## Li₆PdPt₂ in No. 191
r2SCAN+rVV10 results
cell volume V (9 atoms): 120.0 Å³

## LiSrIrH₆ in No. 216
mBEEF results
cell volume V: 396.9 Å³
number of atoms in the cell: 36
volume per atom: 11.02 Å³

## Cr₂Cu₃Sb₄ in No. 194
r2SCAN results
cell volume V: 332.8 Å³
number of formula units Z: 2

## AuSn₃ in No. 123
PET-OMat-S (machine-learned potential) results
cell volume V: 107.7 Å³
number of atoms in the cell: 4

## Sc4Ru7As6 in Im-3m
r2SCAN results
cell volume V (34 atoms): 531.4 Å³

## Ca2AgAuO4 in C2/m
MS0 results
cell volume V: 223.7 Å³
number of atoms in the cell: 16

## Ca2IrNi in R3m
HSE06+D3(BJ) results
cell volume V (hexagonal axes, 12 atoms): 295.0 Å³

## SnGeSi2O8 in Pm
rigid-ion Morse (force field) results
cell volume V: 113.5 Å³
number of atoms in the cell: 12
volume per atom: 9.459 Å³

## PbTe in Fm-3m
LDA results
cell volume V: 259.6 Å³
number of formula units Z: 4

## lithium beryllium silicate (Li₂BeSiO₄) in No. 20
r2SCAN results
cell volume V: 287.7 Å³
number of atoms in the cell: 32

## samarium scandate (SmScO₃) in No. 62
BLYP results
cell volume V: 266.2 Å³
number of atoms in the cell: 20
volume per atom: 13.31 Å³

## PbHgO in No. 129
r2SCAN+rVV10 results
cell volume V (6 atoms): 136.4 Å³

## Li₂Ga₂Se₃S in No. 8
PBEsol results
cell volume V (16 atoms): 351.4 Å³

## ReAlSi in No. 62
r2SCAN results
cell volume V: 161.4 Å³
number of atoms in the cell: 12

## P₄ON₆ in No. 58
HSE06 results
cell volume V (Z = 2): 286.4 Å³
volume per atom: 13.02 Å³

## BaLaCuS4 in I4mm
PBEsol results
cell volume V: 300.7 Å³
number of formula units Z: 2